{"compound": "ML SnS/Ru (10-11)", "method": "r2SCAN+rVV10", "remark": "the sheet didn't stay whole", "unrelaxed work of separation [J/m²]": 3.111, "spacing [Å]": 2.062, "work function of the contact [eV]": 5.072, "change of vacuum level on adding the sheet [eV]": -0.893}
{"compound": "ML MoSSe (Se side down)/TiN (100)", "method": "r2SCAN+rVV10", "unrelaxed work of separation [J/m²]": 0.627, "spacing [Å]": 3.08, "work function of the contact [eV]": 2.864, "change of vacuum level on adding the sheet [eV]": 1.780}